Computed values

formula; space group; theory; result
Mg3ZnO4; P3m1; rigid-ion Morse (force field); "unit cell volume 95.93 Å³; number of formula units Z 1"
LuTi2Ga4; I4/mmm; r²SCAN; unit cell volume (Z = 2) 241.5 Å³